First-principles data

At the DFT (PBEsol) level, hcp Cd in P63/mmc shows a lowest optical phonon at the zone centre (negative if imaginary) of 35.93 cm⁻¹. According to r2SCAN+rVV10, C4H12N2NiO6S2 in P21/c has a field gradient Vzz (N) of -6.23 ×10²¹ V/m², a field gradient's asymmetry (N) of 0.39, a quadrupole coupling size (N) of 3.08 MHz, a highest NQR line (N) of 2.61 MHz, a field gradient Vzz (Ni) of -10.5 ×10²¹ V/m² and a field gradient's asymmetry (Ni) of 0.07. According to DFT (r2SCAN), InTiSc2N in P4/mmm, no. 123 has a net magnetic moment of 0.00 μB per atom. According to DFT (r2SCAN), Mg4Pt5Sn6 in R3m has an interband ε2 (0.5 eV) of 82, an interband ε2 (0.75 eV) of 48, an interband ε2 (1 eV) of 25, an interband ε2 (1.25 eV) of 15, an interband ε2 (1.5 eV) of 10 and an interband ε2 (2 eV) of 6.3. At the DFT (r2SCAN) level, Hg2SrKSb2 in P-3m1, no. 164 shows a volume of 32.8 Å³ per atom. At the DFT (r2SCAN) level, Ni4Nb9Ge in I4/mcm, no. 140 shows a resistivity times mean free path along worst axis of 29.8 ×10⁻¹⁶ Ω m². According to DFT (r2SCAN), Cs2LiGaCl6 in P-3m1 has a formation energy of -1.93 eV per atom. According to rev-vdW-DF2, a sheet of InSb2Te4 (two layers, turned 180°, Te over Te) has a work function of 4.83 eV. According to r2SCAN shifted to the HSE06 gap, Nb3YSe6 in P63/mcm, no. 193 has a refractive index at 589 nm (across c) of 4.86 and a refractive index at 589 nm (along c) of 3.48. At the DFT (r2SCAN) level, Ca3Ni4Al4 in I-43m shows a colour CIELAB (L*) of 74, a colour CIELAB (a*) of 3, a colour CIELAB (b*) of 1 and a colour CIELAB (C*) of 3. According to hybrid DFT (HSE06), AgW4 in I4/m, no. 87 has a computed band gap of 0.00 eV. At the DFT (r2SCAN) level, MgIr3S6O24 in R3, no. 146 shows a bulk over shear modulus of 1.75, a longitudinal sound speed of 5.09 km/s, a transverse sound speed of 2.90 km/s, a mean sound speed of 3.22 km/s, a Debye temperature of 413 K and a minimum lattice thermal conductivity of 1.1 W/(m K).